Simulation summary

Formula & Symmetry & Case & Functional & Remark & Formation energy from the elements [eV/atom] \\
\hline
cubic quadruple perovskite SrMn$_{7}$O$_{12}$ & - & - & r²SCAN+U & - & -2.16 \\
CuGa4Al & I4/mcm & - & DFT (r2SCAN) & - & 0.00 \\
AgTe & No. 62 & - & DFT-PBE & - & -0.04 \\
BiNO$_{2}$F$_{6}$ & No. 65 & - & DFT (LDA) & doubtful: it includes the strain energy of another functional's geometry & -1.54 \\
RbMgBiCl$_{6}$ & No. 149 & - & hybrid DFT (HSE06) & - & -1.61 \\
Ga$_{2}$AlAs$_{3}$ & No. 36 & - & PET-OMat-S (machine-learned potential) & - & -0.38 \\
Hf(CO$_{3}$)$_{2}$ (hafnium(IV) carbonate) & No. 14 & - & DFT (r2SCAN) & - & -2.16 \\
C$_{6}$H$_{4}$BO$_{2}$Br & No. 15 & - & DFT (r2SCAN) & - & -0.43 \\
Ag2LiPO4 & I-4 & - & r²SCAN+D4 & - & -1.75 \\
Li$_{2}$NpSnBr$_{8}$ & No. 2 & - & r²SCAN+rVV10 & - & -1.44 \\
Y$_{2}$P & No. 62 & - & DFT (r2SCAN) & - & -1.16 \\
Mg$_{0.25}$Zn$_{0.75}$O & No. 186 & random mixed crystal & DFT (r2SCAN) & - & -1.95 \\
Ac$_{2}$AsH$_{3}$ & No. 12 & - & DFT (r2SCAN) & - & -1.00 \\
LaRhPtP & No. 129 & - & DFT (r2SCAN) & - & -1.16 \\
perovskite YGaO$_{3}$ & - & - & optB86b-vdW & doubtful: it includes the strain energy of another functional's geometry & -2.98 \\
Ba$_{2}$VO$_{4}$ & No. 14 & - & r²SCAN+U & - & -2.96 \\